First-principles data

[r2SCAN meta-GGA] Li6ZnO4 in P42/nmc, at 300 K: median MFP of heat-carrying phonons = 29 nm, thermal-conductivity-weighted median phonon group velocity = 4.2 km s⁻¹, median heat-carrier lifetime = 5.7 ps
[r2SCAN meta-GGA] BaRhSbO6 in P312, at 300 K: median MFP of heat-carrying phonons = 19 nm, thermal-conductivity-weighted median phonon group velocity = 2.5 km s⁻¹, median heat-carrier lifetime = 9.4 ps
[r2SCAN meta-GGA] tungsten trioxide in P212121, at 600 K: median MFP of heat-carrying phonons = 7.0 nm, thermal-conductivity-weighted median phonon group velocity = 2.8 km s⁻¹, median heat-carrier lifetime = 2.1 ps
[r2SCAN meta-GGA] RbYS4 in P4/nbm, at 300 K: median MFP of heat-carrying phonons = 15 nm, thermal-conductivity-weighted median phonon group velocity = 2.5 km s⁻¹, median heat-carrier lifetime = 6.3 ps
[r2SCAN meta-GGA] CoNi3Si8 in Pm-3m, at 300 K: median MFP of heat-carrying phonons = 36 nm, thermal-conductivity-weighted median phonon group velocity = 4.1 km s⁻¹, median heat-carrier lifetime = 8.9 ps
[r2SCAN meta-GGA] Gd3ScO6 in R-3, at 300 K: median MFP of heat-carrying phonons = 130 nm, thermal-conductivity-weighted median phonon group velocity = 2.9 km s⁻¹, median heat-carrier lifetime = 39 ps
[r²SCAN+rVV10] TlAcI in R-3m, at 600 K: median MFP of heat-carrying phonons = 17 nm, thermal-conductivity-weighted median phonon group velocity = 1.2 km s⁻¹, median heat-carrier lifetime = 13 ps
[r2SCAN meta-GGA] calcium pyrovanadate in P-1, at 300 K: median MFP of heat-carrying phonons = 8.8 nm, thermal-conductivity-weighted median phonon group velocity = 2.9 km s⁻¹, median heat-carrier lifetime = 2.8 ps